Simulation summary

crystal; space group; system; method; remark; result
rutile (TiO₂); -; substitutional lanthanum impurity at the titanium site (LaTi), with 25% lanthanum; r2SCAN50; -; "calculated electronic gap between occupied and empty levels 6.780 eV; total magnetic moment per cell 1 μ_B; maximum spin magnetic moment on a single atom 0.787 μ_B"
double perovskite La₂NiRuO₆; -; -; PBE0; -; "calculated electronic gap between occupied and empty levels 2.558 eV; maximum spin magnetic moment on a single atom 1.737 μ_B"
Sb₂Se₂Te; R3m, no. 160; substitutional silicon impurity at the selenium site (SiSe) (6-fold site), on 1 of 14 sublattice sites; RS-DDH; -; calculated electronic gap between occupied and empty levels 0.000 eV
Sc2ZnVO6; P1; F substituting for O (site 3 of 6), 1 in 18; r2SCAN+rVV10; -; calculated electronic gap between occupied and empty levels 0.413 eV
In₅P₂AsSb₂; F222, no. 22; substitutional germanium impurity at the indium site (GeIn) (next to 4 Sb), on 1 of 15 sublattice sites; r2SCAN+rVV10; -; calculated electronic gap between occupied and empty levels 0.000 eV
InSb; P3m1, no. 156; substitutional tin impurity at the antimony site (SnSb), on 1 of 18 sublattice sites; DFT (r2SCAN); -; calculated electronic gap between occupied and empty levels 0.000 eV
In2GaSb3; P3m1; Hg substituting for Ga (site 1 of 2), 1 in 8; hybrid DFT (HSE06); -; calculated electronic gap between occupied and empty levels 0.000 eV
Pb₄SnSe₅; R3̄m, no. 166; substitutional aluminum impurity at the tin site (AlSn), on 1 of 4 sublattice sites; SG4; -; calculated electronic gap between occupied and empty levels 0.000 eV
HgInAsSe; R3m; Ti substituting for In, 1 in 7; hybrid DFT (HSE06); -; "calculated electronic gap between occupied and empty levels 0.312 eV; total magnetic moment per cell 1 μ_B; maximum spin magnetic moment on a single atom 0.879 μ_B"
YTiNO2; I212121; neutral Ti vacancy, 40-atom cell; HISS; -; "calculated electronic gap between occupied and empty levels 1.984 eV; total magnetic moment per cell 2 μ_B; maximum spin magnetic moment on a single atom 0.390 μ_B"
Li2In2STe3; C2; Bi substituting for Te (site 1 of 2), 1 in 12; DFT (PBEsol); -; calculated electronic gap between occupied and empty levels 0.233 eV
AgFeS2O8; C2/m; -; DFT (PBEsol); not the ground state; "calculated electronic gap between occupied and empty levels 0.120 eV; calculated widest DOS gap near the Fermi level EF 0.245 eV"
Ga₆AlN₃P₄; R3m, no. 160; neutral antisite nitrogen on the phosphorus sublattice (NP) (site 2 of 4), cell size N_atoms = 56; hybrid DFT (HSE06); -; calculated electronic gap between occupied and empty levels 0.000 eV
Ga₇P₃Sb₄; Cm, no. 8; substitutional boron impurity at the gallium site (BGa) (site 1 of 7), on 1 of 21 sublattice sites; DFT (PBEsol); -; calculated electronic gap between occupied and empty levels 0.000 eV